- Al1 Co3 Ru1 Ti3 [C2221]: PBEsol+DMFT electronic heat capacity coefficient γ 29.776 mJ/(mol K²)
- SrTeO3·H2O [P21/c]: r2SCAN+rVV10 isochoric heat capacity (50 K) 32.8 J/(mol K), isochoric heat capacity (100 K) 69.6 J/(mol K), isochoric heat capacity (200 K) 108.8 J/(mol K), isochoric heat capacity (298 K) 131.2 J/(mol K), isochoric heat capacity (600 K) 162.4 J/(mol K), isochoric heat capacity (1000 K) 177.6 J/(mol K)
- Ni1 P3 W2 [C2/m]: DFT (r2SCAN) energy above hull 45 meV/atom, cohesive energy 5.56 eV/atom, states at Fermi level 0.37 per eV per atom, unenhanced Sommerfeld coefficient 5.28 mJ/(mol K²), density 10.26 g/cm³, formation energy with spin-orbit coupling -0.417 eV/atom
- Co2B (dicobalt boride) [I4/mcm], -0.8% equibiaxial strain in (001): PBEsol+DMFT electronic heat capacity coefficient γ 29.811 mJ/(mol K²); vs expt.: unstrained Co2B (I4/mcm): Sommerfeld coefficient 13.401 mJ/(mol K²)
- CoRu3Pd4Si4 [I-42m]: PBEsol+DMFT electronic heat capacity coefficient γ 45.28 mJ/(mol K²)
- Ge1 Na1 O4 Tm1 [Pnma]: DFT (r2SCAN) vibrational entropy (50 K) 9.8 J/(mol K), vibrational entropy (100 K) 37.8 J/(mol K), vibrational entropy (200 K) 97.3 J/(mol K), vibrational entropy (298 K) 146.3 J/(mol K), vibrational entropy (600 K) 251.3 J/(mol K), vibrational entropy (1000 K) 336.0 J/(mol K)
- As4 Ca1 Rh6 [P-6m2]: DFT (r2SCAN) isochoric heat capacity (50 K) 70 J/(mol K), isochoric heat capacity (100 K) 173 J/(mol K), isochoric heat capacity (200 K) 241 J/(mol K), isochoric heat capacity (298 K) 258 J/(mol K), isochoric heat capacity (600 K) 271 J/(mol K), isochoric heat capacity (1000 K) 273 J/(mol K)
- Al2 Ta2 Ti1 [P4/mbm], using the TiMo2Al2 cell parameters: PBEsol+DMFT electronic heat capacity coefficient γ 7.865 mJ/(mol K²)
- Hf6ON [R-3]: DFT (r2SCAN) isochoric heat capacity (50 K) 59.2 J/(mol K), isochoric heat capacity (100 K) 116.8 J/(mol K), isochoric heat capacity (200 K) 160.0 J/(mol K), isochoric heat capacity (298 K) 177.6 J/(mol K), isochoric heat capacity (600 K) 193.6 J/(mol K), isochoric heat capacity (1000 K) 197.6 J/(mol K)
- O1 Pb2 Zr6 [P4/mnc]: r2SCAN, harmonic, at constant volume harmonic heat capacity at 298 K by r2SCAN 211.5 J/(mol K)
- Nb2 Pd1 Se4 [C2/m]: PBEsol+DMFT electronic heat capacity coefficient γ 11.676 mJ/(mol K²)
- a-B25Fe75: DFT (r2SCAN) (remark: a learned potential made the glass) vibrational entropy at 300 K 2.81 k_B per atom, zero-point energy 52.8 meV/atom
- Ca2 Mg3 Si4 [C2/m]: DFT (r2SCAN) energy above hull 26 meV/atom, cohesive energy 3.46 eV/atom, states at Fermi level 0.28 per eV per atom, unenhanced Sommerfeld coefficient 5.85 mJ/(mol K²), density 2.29 g/cm³
- CrPd12In3 [P4/mmm]: DFT (r2SCAN) energy above hull 21 meV/atom, cohesive energy 4.14 eV/atom, states at Fermi level 0.73 per eV per atom, unenhanced Sommerfeld coefficient 27.7 mJ/(mol K²), density 11.09 g/cm³
- non-crystalline Si0.7Sr0.24Al0.06O0.41N0.88: r2SCAN+rVV10 (remark: a learned potential made the glass) vibrational entropy at 300 K 1.74 k_B per atom, zero-point energy 96.6 meV/atom
- C1 O4 Ti8 [P-4m2]: DFT (r2SCAN) energy above hull 106 meV/atom, cohesive energy 6.22 eV/atom, states at Fermi level 0.71 per eV per atom, unenhanced Sommerfeld coefficient 21.8 mJ/(mol K²), density 5.09 g/cm³
- Cl3 O3 P1 Sn1 [P-1]: r2SCAN+rVV10, harmonic (remark: relaxed again to a c axis 7% shorter than its try's) ratio of the lowest phonon gap's upper edge to its lower (1 if there is no gap) by r2SCAN 1.04, zero-point energy by r2SCAN 67.3 meV per atom, vibrational entropy at 298 K by r2SCAN 196.8 J/(mol K)
- Fe1 Rh9 W2 [P4/mmm]: DFT (r2SCAN) energy above hull 7 meV/atom, cohesive energy 6.02 eV/atom, states at Fermi level 0.56 per eV per atom, unenhanced Sommerfeld coefficient 15.7 mJ/(mol K²), density 13.41 g/cm³, formation energy with spin-orbit coupling -0.221 eV/atom
- B4 Cu1 O10 Y2 [P21/c]: DFT (r2SCAN) vibrational entropy (50 K) 7 J/(mol K), vibrational entropy (100 K) 37 J/(mol K), vibrational entropy (200 K) 121 J/(mol K), vibrational entropy (298 K) 206 J/(mol K), vibrational entropy (600 K) 422 J/(mol K), vibrational entropy (1000 K) 615 J/(mol K)
- K2V3O8 [P4bm]: r2SCAN+U vibrational entropy (50 K) 43 J/(mol K), vibrational entropy (100 K) 110 J/(mol K), vibrational entropy (200 K) 228 J/(mol K), vibrational entropy (298 K) 317 J/(mol K), vibrational entropy (600 K) 507 J/(mol K), vibrational entropy (1000 K) 663 J/(mol K)
- As2 Cu1 Mn2 O2 Sr2 [I-4m2]: DFT (r2SCAN) energy above hull 0.0 meV/atom, cohesive energy 4.42 eV/atom, states at Fermi level 0.14 per eV per atom, unenhanced Sommerfeld coefficient 2.97 mJ/(mol K²), density 5.75 g/cm³
- Co6 Y12 Zn1 [Im-3]: DFT (r2SCAN) energy above hull 40 meV/atom, cohesive energy 4.25 eV/atom, states at Fermi level 0.99 per eV per atom, unenhanced Sommerfeld coefficient 44.5 mJ/(mol K²), density 5.42 g/cm³
- In9 Sn1 Y2 [P4/mmm]: DFT (r2SCAN) energy above hull 59 meV/atom, cohesive energy 3.05 eV/atom, states at Fermi level 0.46 per eV per atom, unenhanced Sommerfeld coefficient 13.0 mJ/(mol K²), density 7.28 g/cm³, formation energy with spin-orbit coupling -0.295 eV/atom
- Ba3 O3 S4 V2 [P63]: DFT (r2SCAN) isochoric heat capacity (50 K) 79 J/(mol K), isochoric heat capacity (100 K) 160 J/(mol K), isochoric heat capacity (200 K) 232 J/(mol K), isochoric heat capacity (298 K) 259 J/(mol K), isochoric heat capacity (600 K) 286 J/(mol K), isochoric heat capacity (1000 K) 294 J/(mol K)
- Fr2TlCuBr6 [Fm-3m]: r2SCAN+rVV10 energy above hull 0.0 meV/atom, states at Fermi level 0.30 per eV per atom, unenhanced Sommerfeld coefficient 7.1 mJ/(mol K²), density 6.17 g/cm³, formation energy with spin-orbit coupling -1.176 eV/atom
- Ag2 Ca1 Ge2 [I4/mmm]: DFT (r2SCAN) specific heat at 300 K 0.313 J/(g K), electrons part of heat capacity 1.0 J/(mol K)
- B2 Mg2 Mo1 Rh5 [P4/mbm]: DFT (r2SCAN) energy above hull 51 meV/atom, cohesive energy 5.33 eV/atom, states at Fermi level 0.34 per eV per atom, unenhanced Sommerfeld coefficient 8.0 mJ/(mol K²), density 8.61 g/cm³
- Fe3Co [P4/mmm]: DFT (r2SCAN) energy above hull 5 meV/atom, cohesive energy 4.81 eV/atom, states at Fermi level 0.31 per eV per atom, unenhanced Sommerfeld coefficient 2.92 mJ/(mol K²), density 8.21 g/cm³
- non-crystalline Ta2O5–HfO2–Y2O3 (57.6 mol% Ta2O5, 30.5 mol% HfO2, 11.9 mol% Y2O3): r2SCAN+rVV10 (remark: a learned potential made the glass) vibrational entropy at 300 K 2.48 k_B per atom, zero-point energy 69.9 meV/atom
- Cu2 Ni1 Si1 [I4/mmm]: PBEsol+DMFT electronic heat capacity coefficient γ 3.212 mJ/(mol K²)
- O4 Sb1 Sc1 [P21/c]: PET-OMAD-S (machine-learned potential) lowest optical phonon at the zone centre (negative if imaginary) 93.76 cm⁻¹, mean linear thermal expansion coefficient at 300 K 4.030 10⁻⁶/K, mean Grüneisen parameter at 300 K 0.815, heat capacity at constant pressure at 300 K 112.80 J/(mol K), entropy at 298.15 K 104.40 J/(mol K)
- amorphous W69Y31: DFT (r2SCAN) (remark: a learned potential made the glass) vibrational entropy at 300 K 4.85 k_B per atom, zero-point energy 23.4 meV/atom